DFT results

r2SCAN gives tetragonal Ga₂Co (P4/mmm, #123) (+2% biaxial strain in the (110) plane) an electron-phonon coupling constant λ of 0.372 and an electron mean free path at 300 K of 11.21 nm.
PBEsol predicts that ZrTiMoPd (F-43m) (on the lattice of ZrTiMoCu) has an electron-phonon coupling constant λ of 0.146 and an electron mean free path at 300 K of 13.94 nm.
PBEsol gives monoclinic Sn₂Au (C2/c, #15) an electron-phonon coupling constant λ of 0.722 and an electron mean free path at 300 K of 7.131 nm.
r2SCAN gives orthorhombic ordered W₀.₇₅Mo₀.₂₅ (Cmmm, #65) an electron-phonon coupling constant λ of 0.294 and an electron mean free path at 300 K of 15.89 nm.
r2SCAN predicts that cubic Ni₃Sb (Pm3̄m, #221) has an electron-phonon coupling constant λ of 0.405 and an electron mean free path at 300 K of 3.417 nm.